Simulation summary

1. monoclinic C₈H₁₃NO₆ (space group No. 4): r2SCAN+rVV10 energy separation between the two highest valence bands 0.00 eV
2. rhombohedral Sn₅O(PO₄)₆ (space group No. 148): r2SCAN energy separation between the two highest valence bands 0.00 eV
3. Cs3TlCe2S6 (space group C2/m): r2SCAN+rVV10 energy separation between the two highest valence bands 0.61 eV
4. CaCdP2O7 (space group P-1): r2SCAN energy separation between the two highest valence bands 0.05 eV